DFT results

- Ra2SiPo2S2 (No. 11): r²SCAN+rVV10 formation energy -1.45 eV/atom
- C9H5Cl2NO (No. 13): HSE calculated least direct gap 3.04 eV, calculated band gap with spin-orbit coupling 3.04 eV
- In3IrSc3Ge2 (No. 189): r²SCAN states at the Fermi level 0.28 per eV per atom
- PbSnLa2O2 (No. 99): SevenNet-0 (machine-learned potential) elastic Debye temperature 169.6 K